{"formula": "LaNiGeSi", "sg": "Cmcm", "xc": "r²SCAN", "E_above_hull [meV atom⁻¹]": 0.0, "cohesive energy Ec [eV/atom]": 5.14, "DOS at the Fermi level [per eV per atom]": 0.40, "γ_bare [mJ/(mol K²)]": 3.76, "mass per unit volume [g/cm^3]": 6.67}
{"formula": "B2Li3O6Y", "sg": "No. 14", "xc": "r²SCAN", "phonon contribution to the entropy (T = 50 K) [J/(mol K)]": 6, "phonon contribution to the entropy (T = 100 K) [J/(mol K)]": 31, "phonon contribution to the entropy (T = 200 K) [J/(mol K)]": 102, "phonon contribution to the entropy (T = 298 K) [J/(mol K)]": 168, "phonon contribution to the entropy (T = 600 K) [J/(mol K)]": 326, "phonon contribution to the entropy (T = 1000 K) [J/(mol K)]": 464}
{"formula": "Mo3V2", "sg": "No. 166", "xc": "PBEsol+DMFT", "Sommerfeld coefficient [mJ/(mol K²)]": 8.735}
{"formula": "MgMn2Sc3", "sg": "No. 123", "xc": "PBEsol+DMFT", "Sommerfeld coefficient [mJ/(mol K²)]": 75.60}
{"formula": "MgNb3Se6", "sg": "No. 182", "xc": "r²SCAN", "E_above_hull [meV atom⁻¹]": 0.0, "cohesive energy Ec [eV/atom]": 4.76, "DOS at the Fermi level [per eV per atom]": 0.37, "γ_bare [mJ/(mol K²)]": 8.8, "mass per unit volume [g/cm^3]": 6.00}
{"formula": "Hf2Ir9Ti", "sg": "No. 164", "xc": "r²SCAN", "mean linear expansion coefficient α at room temperature [×10⁻⁶ K⁻¹]": 6.694, "macroscopic Grüneisen parameter at room temperature": 2.304, "Cp (300 K) [J/(mol K)]": 296.3, "entropy at 298.15 K [J/(mol K)]": 424.6}
{"formula": "Ba2PdPt3Zn4", "sg": "No. 115", "xc": "r²SCAN", "E_above_hull [meV atom⁻¹]": 19, "cohesive energy Ec [eV/atom]": 3.80, "DOS at the Fermi level [per eV per atom]": 0.26, "γ_bare [mJ/(mol K²)]": 6.2, "mass per unit volume [g/cm^3]": 9.86, "formation energy per atom including spin-orbit coupling [eV/atom]": -0.659}
{"formula": "Ge7Ir3", "sg": "No. 229", "case": "element: Ge", "xc": "PBEsol, harmonic, at constant volume", "harmonic Cv(298 K) from PBEsol [J/(mol K)]": 235}
{"formula": "Al2Ga3Y", "sg": "No. 164", "xc": "r²SCAN", "E_above_hull [meV atom⁻¹]": 65, "cohesive energy Ec [eV/atom]": 3.63, "DOS at the Fermi level [per eV per atom]": 0.17, "γ_bare [mJ/(mol K²)]": 2.40, "mass per unit volume [g/cm^3]": 5.28}
{"formula": "Ga5Ta6", "sg": "No. 194", "xc": "r²SCAN", "E_above_hull [meV atom⁻¹]": 82, "cohesive energy Ec [eV/atom]": 5.89, "DOS at the Fermi level [per eV per atom]": 0.46, "γ_bare [mJ/(mol K²)]": 11.9, "mass per unit volume [g/cm^3]": 12.81, "formation energy per atom including spin-orbit coupling [eV/atom]": -0.265}
{"formula": "hafnium silicon oxide glass (Hf0.69Si0.31O2)", "xc": "r²SCAN+rVV10", "remark": "a learned potential made the glass", "lattice vibrational entropy at room temperature [k_B per atom]": 2.23, "energy of zero-point motion [meV atom⁻¹]": 78.9}
{"formula": "Cr8N", "sg": "No. 136", "xc": "PBEsol+DMFT", "Sommerfeld coefficient [mJ/(mol K²)]": 30.204}
{"formula": "PtTeY3", "sg": "No. 11", "xc": "r²SCAN+rVV10", "E_above_hull [meV atom⁻¹]": 83, "cohesive energy Ec [eV/atom]": 5.48, "DOS at the Fermi level [per eV per atom]": 0.65, "γ_bare [mJ/(mol K²)]": 7.65, "mass per unit volume [g/cm^3]": 7.16, "formation energy per atom including spin-orbit coupling [eV/atom]": -1.143}
{"formula": "MoNi2", "sg": "No. 63", "xc": "PBEsol+DMFT", "Sommerfeld coefficient [mJ/(mol K²)]": 4.581}
{"formula": "CaPbSSe", "sg": "No. 160", "xc": "PET-OMAD-S (machine-learned potential)", "lowest q = 0 optical phonon frequency ν_opt (minus sign if imaginary) [cm^-1]": 64.99, "mean linear expansion coefficient α at room temperature [×10⁻⁶ K⁻¹]": 15.04, "linear thermal expansion coefficient perpendicular to the c axis at room temperature [×10⁻⁶ K⁻¹]": 37.55, "linear thermal expansion coefficient parallel to the c axis at room temperature [×10⁻⁶ K⁻¹]": -30.00, "macroscopic Grüneisen parameter at room temperature": 1.509, "Cp (300 K) [J/(mol K)]": 97.96}
{"formula": "Ni3Rh2", "case": "(0001)-oriented slab, t_film ≈ 10 Å, surface ∥ parent {111}_cubic, outermost Ni → Cu", "xc": "PBEsol+DMFT", "Sommerfeld coefficient [mJ/(mol K²)]": 30.180}
{"formula": "CaF2-type CoSi2", "xc": "r²SCAN", "mean linear expansion coefficient α at room temperature [×10⁻⁶ K⁻¹]": 7.823, "macroscopic Grüneisen parameter at room temperature": 1.673, "Cp (300 K) [J/(mol K)]": 64.23, "entropy at 298.15 K [J/(mol K)]": 59.43, "experiment": "linear thermal expansion coefficient 10 10⁻⁶/K, heat capacity 65.47 J/(mol K) (298.15 K), standard entropy 15.3 cal/(mol K) (CaF2 type, 298 K)"}
{"formula": "O4PRb3", "sg": "No. 62", "xc": "r²SCAN", "isochoric molar heat capacity at 50 K [J/(mol K)]": 64.0, "isochoric molar heat capacity at 100 K [J/(mol K)]": 104.0, "isochoric molar heat capacity at 200 K [J/(mol K)]": 136.0, "isochoric molar heat capacity at 298 K [J/(mol K)]": 155.2, "isochoric molar heat capacity at 600 K [J/(mol K)]": 182.4, "isochoric molar heat capacity at 1000 K [J/(mol K)]": 192.8}
{"formula": "tin gallium zinc oxide glass (Ga/(Sn+Ga+Zn) = 0.27, Zn/(Sn+Ga+Zn) = 0.1)", "xc": "r²SCAN+rVV10", "remark": "a learned potential made the glass", "lattice vibrational entropy at room temperature [k_B per atom]": 2.37, "energy of zero-point motion [meV atom⁻¹]": 68.8}
{"formula": "Ba3FeIr2O9", "sg": "P63/mmc", "xc": "r²SCAN+U", "isochoric molar heat capacity at 50 K [J/(mol K)]": 69, "isochoric molar heat capacity at 100 K [J/(mol K)]": 154, "isochoric molar heat capacity at 200 K [J/(mol K)]": 261, "isochoric molar heat capacity at 298 K [J/(mol K)]": 309, "isochoric molar heat capacity at 600 K [J/(mol K)]": 356, "isochoric molar heat capacity at 1000 K [J/(mol K)]": 368}
{"formula": "Cu2Sc3Zn", "sg": "No. 164", "xc": "r²SCAN", "E_above_hull [meV atom⁻¹]": 7, "cohesive energy Ec [eV/atom]": 3.87, "DOS at the Fermi level [per eV per atom]": 0.63, "γ_bare [mJ/(mol K²)]": 8.88, "mass per unit volume [g/cm^3]": 5.19}
{"formula": "H10MnN4O8S2", "sg": "No. 2", "xc": "r²SCAN+U+rVV10", "phonon contribution to the entropy (T = 50 K) [J/(mol K)]": 25, "phonon contribution to the entropy (T = 100 K) [J/(mol K)]": 85, "phonon contribution to the entropy (T = 200 K) [J/(mol K)]": 205, "phonon contribution to the entropy (T = 298 K) [J/(mol K)]": 305, "phonon contribution to the entropy (T = 600 K) [J/(mol K)]": 545, "phonon contribution to the entropy (T = 1000 K) [J/(mol K)]": 778}
{"formula": "Bi4Rh2Sr3", "sg": "No. 12", "xc": "r²SCAN+rVV10", "E_above_hull [meV atom⁻¹]": 42, "cohesive energy Ec [eV/atom]": 3.76, "DOS at the Fermi level [per eV per atom]": 0.42, "γ_bare [mJ/(mol K²)]": 9.00, "mass per unit volume [g/cm^3]": 8.38, "formation energy per atom including spin-orbit coupling [eV/atom]": -0.664}
{"formula": "TiB", "sg": "Cmcm", "xc": "PET-OMAD-S (machine-learned potential)", "lowest q = 0 optical phonon frequency ν_opt (minus sign if imaginary) [cm^-1]": 290.1, "mean linear expansion coefficient α at room temperature [×10⁻⁶ K⁻¹]": 6.641, "macroscopic Grüneisen parameter at room temperature": 1.298, "Cp (300 K) [J/(mol K)]": 35.94, "entropy at 298.15 K [J/(mol K)]": 28.12, "experiment": "TiB (Pnma): linear thermal expansion coefficient 8.6 10⁻⁶/K, standard entropy 24.24 J/(mol K) (298 K)"}
{"formula": "Pt6CuIn", "sg": "P4/mmm", "xc": "r²SCAN", "E_above_hull [meV atom⁻¹]": 27, "cohesive energy Ec [eV/atom]": 5.31, "DOS at the Fermi level [per eV per atom]": 0.98, "γ_bare [mJ/(mol K²)]": 18.56, "mass per unit volume [g/cm^3]": 18.28, "formation energy per atom including spin-orbit coupling [eV/atom]": -0.236}
{"formula": "Hf3N", "sg": "No. 182", "xc": "r²SCAN", "E_above_hull [meV atom⁻¹]": 0.0, "cohesive energy Ec [eV/atom]": 7.02, "DOS at the Fermi level [per eV per atom]": 0.24, "γ_bare [mJ/(mol K²)]": 2.28, "mass per unit volume [g/cm^3]": 13.13, "formation energy per atom including spin-orbit coupling [eV/atom]": -1.052}
{"formula": "GeNb6Pt", "sg": "No. 200", "xc": "r²SCAN", "E_above_hull [meV atom⁻¹]": 63, "cohesive energy Ec [eV/atom]": 6.39, "DOS at the Fermi level [per eV per atom]": 1.21, "γ_bare [mJ/(mol K²)]": 22.80, "mass per unit volume [g/cm^3]": 9.97, "formation energy per atom including spin-orbit coupling [eV/atom]": -0.379}
{"formula": "CoFe", "sg": "No. 12", "xc": "PBEsol+DMFT", "Sommerfeld coefficient [mJ/(mol K²)]": 14.752}
{"formula": "SrY5Zn6", "sg": "No. 65", "xc": "r²SCAN", "E_above_hull [meV atom⁻¹]": 44, "cohesive energy Ec [eV/atom]": 2.93, "DOS at the Fermi level [per eV per atom]": 0.73, "γ_bare [mJ/(mol K²)]": 20.5, "mass per unit volume [g/cm^3]": 5.44}
{"formula": "TaNiRh2", "sg": "P4/mmm", "xc": "r²SCAN", "E_above_hull [meV atom⁻¹]": 0.0, "cohesive energy Ec [eV/atom]": 6.43, "DOS at the Fermi level [per eV per atom]": 0.38, "γ_bare [mJ/(mol K²)]": 3.56, "mass per unit volume [g/cm^3]": 13.48, "formation energy per atom including spin-orbit coupling [eV/atom]": -0.557}
{"formula": "Ge–Te–Se glass (5 at.% Ge, 55 at.% Te and 40 at.% Se)", "xc": "r²SCAN+rVV10", "remark": "a learned potential made the glass", "lattice vibrational entropy at room temperature [k_B per atom]": 5.80, "energy of zero-point motion [meV atom⁻¹]": 19.9}
{"formula": "hafnium lanthanum oxide glass (La/(Hf+La) = 0.1)", "xc": "r²SCAN+rVV10", "remark": "a learned potential made the glass", "lattice vibrational entropy at room temperature [k_B per atom]": 2.53, "energy of zero-point motion [meV atom⁻¹]": 65.7}